DFT-r2SCAN predicts that Al3Ge2Sb3 in R3m has a total spin moment of 0.00 μB/formula unit.
DFT-r2SCAN gives intermetallic Ti3Pd12Cd in P4/mmm a total spin moment of 0.00 μB/formula unit.
r2SCAN+U+rVV10 predicts that magnesium molybdenum oxide (MgMo2O4) in Fd-3m has a net moment of 0.00 μB/formula unit.
r2SCAN+U gives CaAgCoF6 in Pc (remark: the magnetic order is undecided) a net magnetic moment of 0.00 μB/formula unit.
DFT-HSE06 predicts that intermetallic MnNi3Pt in I4mm (remark: not the ground state) has a total spin moment per formula unit of 6.70 μB.
optB86b-vdW predicts that LuTiO3I in C2/m has a total magnetic moment of 0.00 μB per formula unit.
DFT-r2SCAN predicts that lanthanum zinc rhodium sulfide (La3ZnRhS7) in P6_3 has a magnetic moment per formula unit of 0.00 μB.
DFT-HSE06 gives intermetallic IrCo2Ni in P-6m2 (remark: another spin order may be lower) a magnetic moment of 5.74 μB/formula unit.
DFT (LDA) predicts that intermetallic WNi2 in Immm has a net magnetic moment of 0.00 μB/formula unit.
DFT-PBEsol predicts that Ni4ZrTi3 in I4/mmm has a net magnetic moment of 0.26 μB/formula unit.
DFT-PBE predicts that GaAsO4 in I4_1md has a total magnetic moment of 0.00 μB per formula unit.
DFT-r2SCAN predicts that Ta2Cr3B4 in P21/c has a total magnetic moment per formula unit of 0.00 μB.